Simulation summary

Mg<sub>5</sub>Rh<sub>4</sub>In (P4/mmm) | DFT (r2SCAN) | V<sub>zz</sub>(In): 0.21 ×10²¹ V/m² | EFG asymmetry parameter η at the In site: 0.00 | absolute value of the nuclear quadrupole coupling constant of indium: 3.97 MHz | position of the highest-frequency peak in the indium NQR spectrum: 0.662 MHz